DFT results

* In0.3125Al0.6875P/Ge on Ge(110): HSE06 with spin–orbit coupling (remark: this method failed a lab check: barrier for electrons) band offset CBM(Ge) − CBM(In0.3125Al0.6875P) -0.0319 eV
* In0.5Ga0.5As/In0.875Al0.125As0.8125P0.1875 on InP(001): HSE06 with spin–orbit coupling band offset CBM(In0.875Al0.125As0.8125P0.1875) − CBM(In0.5Ga0.5As) 0.0745 eV, band offset VBM(In0.5Ga0.5As) − VBM(In0.875Al0.125As0.8125P0.1875) 0.0512 eV, calculated bandgap of In0.5Ga0.5As 0.652 eV, calculated bandgap of In0.875Al0.125As0.8125P0.1875 0.778 eV
* interface of Si1−xGex (x = 0.5) with Si1−xGex (x = 0.75) on a (001) Si0.5Ge0.5 substrate: HSE06 with spin–orbit coupling band offset CBM(Si0.25Ge0.75) − CBM(Si0.5Ge0.5) 0.147 eV, band offset VBM(Si0.5Ge0.5) − VBM(Si0.25Ge0.75) -0.267 eV, calculated bandgap of Si0.5Ge0.5 0.968 eV, calculated bandgap of Si0.25Ge0.75 0.848 eV
* AlSb/InAs on InAs(001): HSE06 with spin–orbit coupling band offset CBM(InAs) − CBM(AlSb) -1.350 eV, band offset VBM(AlSb) − VBM(InAs) 0.231 eV, calculated bandgap of AlSb 1.419 eV, calculated bandgap of InAs 0.300 eV [measured: the interface of AlSb with InAs: conduction band offset 1.35 eV (AlSb's edge is the higher, 300 K), valence band offset 0.13 eV (AlSb's edge is the higher, (001) face)]